Calculated properties

formula, space group, theory, result
Na2Nb2(P2O7)3, P63/m, r2SCAN, cell volume (62 atoms) 907.1 Å³
indium gallium aluminum antimonide In₂Ga₂AlSb₅, #160, MACE-MPA-0+D3(BJ) (machine-learned potential), cell volume (hexagonal axes) 931.8 Å³; number of formula units Z 3
intermetallic TaRu₂Al, #123, r2SCAN, cell volume 58.33 Å³; number of formula units Z 1
InAlPAs, P3m1, PET-OMAD-S (machine-learned potential), cell volume 289.1 Å³; number of atoms in the cell 12
Ca2AlGa3Te8, Pm, PBEsol, cell volume 423.2 Å³; number of formula units Z 1
gallium indium aluminum nitride GaIn₂AlN₄, #65, r2SCAN, cell volume (16 atoms) 178.6 Å³; volume per atom 11.17 Å³
BaY4Si5O17, P21/m, r2SCAN, cell volume 723.1 Å³; number of atoms in the cell 54
intermetallic Ti₂Rh, #12, PBEsol, cell volume (12 atoms) 180.9 Å³; volume per atom 15.08 Å³
barium strontium niobium oxide BaSrNb₂O₆, #123, MACE-MPA-0 (machine-learned potential), cell volume 139.3 Å³; number of formula units Z 1; volume per atom 13.93 Å³
intermetallic Ti₄NiAl, #97, HSE06, cell volume (12 atoms) 189.1 Å³; volume per atom 15.76 Å³
lithium indium selenide LiInSe₂, #140, PBE, cell volume (16 atoms) 390.4 Å³; volume per atom 24.40 Å³
calcium tin sulfide Ca₃SnS₄, #214, r²SCAN+rVV10, cell volume 1498 Å³; number of formula units Z 8; volume per atom 23.41 Å³
NaTiVF6, P1, r²SCAN+U, cell volume (Z = 1) 122.0 Å³
FeRu2Co2Pt4, Cm, PET-OMat-S (machine-learned potential), cell volume (Z = 2) 248.9 Å³
MgSi8C8, P-6m2, PBEsol, cell volume (34 atoms) 360.4 Å³
Ge₂CO₂, #119, PBE+D3(BJ), cell volume (Z = 2) 122.1 Å³